First-principles data

With r²SCAN, harmonic, we obtain for La3Ni2Si3 [Cmcm] a top of the phonon spectrum by r2SCAN of 398 cm⁻¹, a lowest phonon among the waves that double the cell (negative if imaginary) by r2SCAN of 27 cm⁻¹, a ratio of the lowest phonon gap's upper edge to its lower (1 if there is no gap) by r2SCAN of 1.11 and a harmonic heat capacity per volume at 298 K by r2SCAN of 1.772 MJ/(m³·K).